Calculated properties

Calculations on HgKRbO2 (space group I4mm) with PBE yield a unit cell volume (10 atoms) of 243.7 Å³ and a volume per atom of 24.37 Å³.
Calculations on Sn2Pd5La (space group I4/mmm) with PET-OMAD-S (machine-learned potential) yield a unit cell volume of 289.0 Å³, a number of atoms in the cell of 16 and a volume per atom of 18.06 Å³.
Calculations on NbTiBaKO6 (space group Pm) with r²SCAN yield a unit cell volume (20 atoms) of 260.8 Å³.
With PBEsol, we obtain for Mo3W4 (space group C2/m) a unit cell volume (Z = 2) of 217.6 Å³.
With HISS, we obtain for gillespite-type CrSrSi4O10 a unit cell volume (Z = 4) of 866.6 Å³.
With r²SCAN, we obtain for IrTaGe (space group Pnma) a unit cell volume of 190.9 Å³, a number of formula units Z of 4 and a volume per atom of 15.91 Å³.
With r²SCAN, we obtain for AlInCu2S4 (space group I-4) a unit cell volume of 315.8 Å³ and a number of atoms in the cell of 16.
With PBEsol, we obtain for Sn2AsSe (space group R-3m) a unit cell volume (hexagonal axes, 12 atoms) of 295.0 Å³ and a volume per atom of 24.58 Å³.
With PBEsol, we obtain for epsilon-Ag3Sn (space group Pmmn) a unit cell volume (Z = 2) of 145.3 Å³.
Calculations on InAl2B2BiSb4 (space group Imm2) with PET-MAD-S 1.6 (machine-learned potential) yield a unit cell volume of 510.2 Å³, a number of atoms in the cell of 20 and a volume per atom of 25.51 Å³.
With LDA, we obtain for A15 V3Ge (space group Pm-3n) a unit cell volume (Z = 2) of 101.6 Å³.
Calculations on siderite (FeCO3) (space group R-3c) with PBEsol yield a unit cell volume (hexagonal axes, Z = 6) of 281.7 Å³ and a volume per atom of 9.389 Å³.
With PBE, we obtain for Ru3Ti3SiP2 (space group P-62m) a unit cell volume (9 atoms) of 126.3 Å³ and a volume per atom of 14.03 Å³.
Calculations on DyNi9In2 (space group P4/mbm) with PBE yield a unit cell volume (Z = 2) of 326.2 Å³.
Calculations on L12 Pd3Cr (space group Pm-3m) with PBEsol (remark: not the ground state) yield a unit cell volume (4 atoms) of 56.32 Å³.
Calculations on CaNi2As2 (space group I4/mmm) with PBE yield a unit cell volume of 168.8 Å³ and a number of formula units Z of 2.
With PET-OMat-S+D3(BJ) (machine-learned potential), we obtain for Al5P2As3 (space group Imm2) a unit cell volume of 434.1 Å³ and a number of formula units Z of 2.
With PBE, we obtain for ZrHfPbBaO6 (space group Pmmm) a unit cell volume (10 atoms) of 147.9 Å³ and a volume per atom of 14.79 Å³.
With vdW-DF3-opt2, we obtain for V12PbAs3 (space group Fm-3) a unit cell volume of 871.1 Å³ and a number of formula units Z of 4.
With LDA, we obtain for ZnLa (space group Pm-3m) a unit cell volume (2 atoms) of 48.28 Å³.
With r²SCAN+rVV10, we obtain for ZrSe2S (space group P21/m) a unit cell volume of 182.0 Å³ and a number of formula units Z of 2.
With PBEsol, we obtain for CrB-type YSi a unit cell volume (8 atoms) of 168.5 Å³.
Calculations on MnNbTa (space group Imma) with PET-OMat-S (machine-learned potential) yield a unit cell volume of 193.6 Å³ and a number of formula units Z of 4.
Calculations on Ti7B4O3 (space group Immm) with r²SCAN yield a unit cell volume (28 atoms) of 282.8 Å³.
Calculations on tetragonal Heusler SnFeRh2 with revPBE yield a unit cell volume (8 atoms) of 124.0 Å³.
With PET-MAD-S 1.6 (machine-learned potential), we obtain for Cd2BaN2 (space group P-3m1) a unit cell volume (5 atoms) of 89.86 Å³ and a volume per atom of 17.97 Å³.
Calculations on Ga2BaSi2O8 (space group C2/c) with r²SCAN yield a unit cell volume of 1536 Å³ and a number of atoms in the cell of 104.
Calculations on NaKBr2 (space group P-3m1) with PBEsol yield a unit cell volume of 121.2 Å³ and a number of formula units Z of 1.
Calculations on Ba4La4Cu4Ti4O23 (space group P4/mmm) with r²SCAN yield a unit cell volume (Z = 1) of 490.6 Å³ and a volume per atom of 12.58 Å³.
With HSE06+D3, we obtain for MnRhO5Se (space group P21/c) a unit cell volume of 354.6 Å³, a number of atoms in the cell of 32 and a volume per atom of 11.08 Å³.
With rSCAN, we obtain for NiTi5BSi2 (space group Amm2) a unit cell volume of 246.9 Å³ and a number of atoms in the cell of 18.
With r²SCAN+rVV10, we obtain for Y6CN2 (space group C2/m) a unit cell volume (Z = 2) of 389.3 Å³.